Computed values

| crystal | space group | system | method | remark | formation energy for E$_F$ in the middle of the band gap [eV] |
|---|---|---|---|---|---|
| monoclinic AsP$_5$ | Cm | C incorporated on the P sublattice, site 2a at 0.6 0 0.7, in the growth that favours it most | r2SCAN+rVV10 with HSE06 band edges | - | 1.81 |
| triclinic CdCON$_2$H$_4$Cl$_2$ | P-1 | F incorporated on the O sublattice, in equilibrium with the phases into which the crystal would decompose | r2SCAN+rVV10 with HSE06 band edges | - | 1.79 |
| monoclinic Rb$_2$(OH)Br | P2$_1$/m | missing Br atom, in the growth that favours it most | r2SCAN+rVV10 with HSE06 band edges | - | -0.90 |
| monoclinic SiSe$_2$ | P2$_1$/c | O incorporated on the Se sublattice, site 4e at 0.16 0.03 0.2, in the growth that favours it most | r2SCAN+rVV10 with HSE06 band edges | - | 0.71 |
| BaLa2Sc2O7 | P42/mnm | La on Sc's site, in the growth that favours it most | r2SCAN with HSE06 band edges | - | 1.49 |
| orthorhombic BaCu$_6$Ge$_2$S$_8$ | Pbcm | H interstitial, in the growth that favours it most | r2SCAN with HSE06 band edges | - | 1.82 |
| skutterudite Co$_2$Ge$_3$S$_3$ | - | As incorporated on the S sublattice, site 18f at 0.05 0.45 0.1, in the growth that favours it most | r2SCAN with HSE06 band edges | - | -0.10 |
| MgCu2SiTe4 | I-42m, tetragonal | silicon antisite on the magnesium site, growth conditions most conducive to defect formation | r2SCAN+rVV10 with HSE06 band edges | further charges may be stable | 1.46 |
| rhombohedral ZnInGaO$_4$ | R3m | Co incorporated on the In sublattice, in the growth that favours it most | r2SCAN with HSE06 band edges | - | 1.13 |
| monoclinic Ag$_2$Al$_2$Te$_3$Se | C2 | missing Te atom, site 2a at 0 0.71 0, in the growth that favours it most | r2SCAN+rVV10 with HSE06 band edges | - | 2.28 |
| rhombohedral BiSiTe$_3$ | R-3 | Se incorporated on the Te sublattice, in the growth that favours it most | r2SCAN+rVV10 with HSE06 band edges | - | 0.08 |
| rhombohedral ordered Ba$_{0.5}$Sr$_{0.5}$O | R-3m | F incorporated on the O sublattice, in the growth that favours it most | r2SCAN with HSE06 band edges | further charges may be stable | -1.29 |